First-principles data

- Pb2NiWO6 (C2/m): WC (remark: another spin order may be lower) magnetic moment 2.0 μB per formula unit
- RbNiBi$_{3}$ (#194): r2SCAN+rVV10 magnetic moment 0.00 μB per formula unit
- LiCdInI$_{4}$ (#62): r2SCAN meta-GGA magnetic moment 0.00 μB per formula unit
- Ni$_{2}$CoMn$_{3}$(PO$_{4}$)$_{6}$ (#1): r2SCAN+U magnetic moment 0.00 μB per formula unit
- MnFePtNi (Pmm2): DFT-LDA magnetic moment 0.00 μB per formula unit
- CuCdGaS$_{3}$ (#8): r2SCAN meta-GGA magnetic moment 0.00 μB per formula unit
- LuAlTeS2 (P-3m1): HSE06+D3 magnetic moment 0.00 μB per formula unit
- double perovskite LiBa$_{2}$ReO$_{6}$: r2SCAN+rVV10 magnetic moment 0.00 μB per formula unit
- Sc2TcZn3 (R-3m): r2SCAN meta-GGA magnetic moment 0.00 μB per formula unit
- Hg16Cd15PdO16Se16 (P1): r2SCAN meta-GGA (remark: the magnetic order is undecided) magnetic moment 2.03 μB per formula unit
- O3-NaCrO$_{2}$: r2SCAN+U magnetic moment 0.00 μB per formula unit
- CuBe2 (Fd-3m): DFT (PBE) magnetic moment 0.00 μB per formula unit